{"compound": "PdTe2Br6", "space_group": "P-1", "method": "r2SCAN+D3(BJ)", "electron effective mass [m_e]": 0.78}
{"compound": "C7H12ClO6P", "space_group": "P-1", "method": "r2SCAN+rVV10", "energy above hull [meV/atom]": 276, "cohesive energy [eV/atom]": 4.41, "density [g/cm³]": 1.76}
{"compound": "Co-Ni compound CoNi2", "space_group": "#71", "method": "OFR2", "largest atomic moment [μB]": 1.82, "magnetisation [T]": 1.12, "size of the spin polarisation at Fermi level [%]": 62, "lead of parallel spins over the best other order [meV per magnetic atom]": 74}
{"compound": "Cd2ZnPuO6 (cadmium zinc plutonium oxide)", "space_group": "#146", "method": "r2SCAN meta-GGA", "distance to the next valence band of its spin [eV]": 0.61}
{"compound": "MgInO2 (magnesium indium oxide)", "space_group": "#131", "method": "r2SCAN meta-GGA", "density [g/cm³]": 5.07, "energy above competing phases [meV/atom]": 325, "cohesive energy [eV/atom]": 4.38}
{"compound": "Sc-Hf-Ag compound ScHfAg6", "space_group": "#25", "method": "r2SCAN meta-GGA", "quadrupole coupling size (Hf) [MHz]": 543, "highest NQR line (Hf) [MHz]": 111}
{"compound": "BaCa4Ge3 (barium calcium germanide)", "space_group": "#123", "method": "r2SCAN meta-GGA", "quadrupole coupling size (Ca) [MHz]": 0.491, "highest NQR line (Ca) [MHz]": 0.095}
{"compound": "Sr-Mg compound SrMg", "space_group": "#221", "method": "r2SCAN meta-GGA", "rms displacement along one axis at 0 K (Sr) [Å]": 0.052, "rms displacement along one axis at 0 K (Mg) [Å]": 0.077}
{"compound": "Ca-Ga-Al compound Ca2Ga2Al5", "space_group": "#123", "method": "HSE12s", "density of states within about 0.4 eV of the Fermi level [states/eV per atom]": 0.279}
{"compound": "La3CuGeSe7", "space_group": "#173", "system": "at 300 K", "method": "r2SCAN+rVV10", "median free path (heat carriers) [nm]": 41, "median speed (heat carriers) [km/s]": 2.1, "median lifetime (heat carriers) [ps]": 20}
{"compound": "LaMnSi2 (lanthanum manganese silicide)", "space_group": "#62", "method": "r2SCAN meta-GGA", "largest spin moment within a sphere [μB]": 3.39, "mean spin splitting in the top 1 eV of filled states [eV]": 0.044, "mean spin splitting in the bottom 1 eV of empty states [eV]": 0.052, "largest spin polarisation of a current [%]": 6, "best other order less best altermagnet [meV per magnetic atom]": 27, "experiment": "LaMnSi2 (TbFeSi2 type, Cmcm): ordered moment 2.07 μB (for Mn, neutron diffraction)"}
{"compound": "Y-Nb-Pt-Sn compound YNbPt2Sn2", "space_group": "#31", "method": "r2SCAN + SOC", "remark": "The undoped crystal's own electrons and holes change the coefficient by 10 μV/K or more up to 10¹⁸ per cm³ at 600 K and up to 10¹⁹ at 900 K, and the second set's often at heavier doping and lower temperature too. Those values, of which some even have their sign reversed, hang on the gap, and on giving electrons and holes the same relaxation time. HSE06 gives these bands a gap of 0.93 eV", "undoped Seebeck coefficient with scattering by density of states (300 K) [μV/K]": -326, "undoped Seebeck coefficient with scattering by density of states (600 K) [μV/K]": -96, "undoped Seebeck coefficient with scattering by density of states (900 K) [μV/K]": -48}
{"compound": "a-SiMgOxNy (Si:Mg = 65:35, O:N = 44:56)", "method": "r2SCAN with HSE06's shift", "remark": "a learned potential made the glass", "calculated Tauc gap [eV]": 5.104, "refractive index at 633 nm": 1.827}
{"compound": "Ho4Sb3", "space_group": "I4/mmm", "system": "(112) surface", "method": "DFT (PBEsol)", "work function [eV]": 3.7}
{"compound": "Nb-Co-Ir compound Nb2CoIr5", "space_group": "#38", "method": "r2SCAN meta-GGA", "formation energy [eV/atom]": -0.6}
{"compound": "NaCN2H", "space_group": "#57", "method": "HSE06 hybrid DFT", "electronic permittivity": 2.45, "refractive index": 1.57, "birefringence": 0.296, "reflectance below the gap": 0.049, "electronic polarisability [Å³ per formula unit]": 4.50}